First-principles data

Task: estimate the DFT-r2SCAN result for Zn3Al2S6 (C2, #5).
Answer: net moment 0.00 μB/formula unit

Task: estimate the DFT-r2SCAN result for manganese disulphide (P21/c, #14).
Answer: net moment 0.00 μB/formula unit

Task: estimate the r2SCAN+rVV10 result for barium perchlorate (Fddd, #70).
Answer: net moment 0.00 μB/formula unit

Task: estimate the DFT-r2SCAN result for Cd2Si2AsP3 (C2).
Answer: net moment 0.00 μB/formula unit

Q: What does DFT-HSE06 give for NiV2MoO6 (R3, #146) (remark: not the ground state)?
A: The net moment is 2.00 μB/formula unit.

Task: estimate the r2SCAN+rVV10 result for MoSi2N4 (R3m).
Answer: net moment 0.00 μB/formula unit

Q: What does DFT-r2SCAN give for Sr2NiTeO6 (P-1, #2)?
A: The net moment is 0.00 μB/formula unit.

Task: estimate the DFT-r2SCAN result for TaCoSi2 (Pnma, #62) (remark: the magnetic order is undecided).
Answer: net moment 0.35 μB/formula unit

Q: What does DFT-HSE06 give for Fe6In2N (Fm-3m, #225) (remark: another spin order may be lower)?
A: The net moment is 16.47 μB/formula unit.

Task: estimate the DFT-r2SCAN result for strontium trisulfide (Pc, #7).
Answer: net moment 0.00 μB/formula unit

Task: estimate the DFT-r2SCAN result for Na4In2O (Cmmm, #65).
Answer: net moment 0.00 μB/formula unit

Q: What does r2SCAN+U+rVV10 give for Bi2FeO5 (I41/a, #88)?
A: The net moment is 0.00 μB/formula unit.

Task: estimate the LAK result for lithium ferrophosphate (Pnma, #62) (remark: in its own antiferromagnetic order).
Answer: net moment 0.00 μB/formula unit

Q: What does DFT-PBEsol give for Dy2Pd2Cd (P4/mbm) (remark: other calculations of this phase find no net moment)?
A: The net moment is 9.46 μB/formula unit.

Q: What does DFT-r2SCAN give for La3NiO6 (P2/m, #10) (remark: the magnetic order is undecided)?
A: The net moment is 1.0 μB/formula unit.

Task: estimate the DFT-r2SCAN result for Li2HfN2 (P-3m1, #164).
Answer: net moment 0.00 μB/formula unit

Q: What does DFT-r2SCAN give for Ba2CuAs (R-3m, #166)?
A: The net moment is 0.00 μB/formula unit.

Q: What does DFT-PBE give for Hf2NbCr2N5 (R3m) (remark: another spin order may be lower)?
A: The net moment is 4.39 μB/formula unit.

Q: What does r2SCAN+rVV10 give for LiCrS2 (P-3m1, #164)?
A: The net moment is 0.00 μB/formula unit.

Task: estimate the r2SCAN+rVV10 result for KNiP (P4/nmm, #129).
Answer: net moment 0.00 μB/formula unit

Q: What does B3LYP give for SiSeS (P21/c, #14)?
A: The net moment is 0.00 μB/formula unit.

Q: What does DFT-r2SCAN give for Mg6AuGa2 (P-62m, #189)?
A: The net moment is 0.00 μB/formula unit.

Q: What does DFT-r2SCAN give for Cs2Au2Sn (I-42d, #122)?
A: The net moment is 0.00 μB/formula unit.

Task: estimate the DFT (LDA) result for AgMnI4 (C2, #5) (remark: not the ground state).
Answer: net moment 0.00 μB/formula unit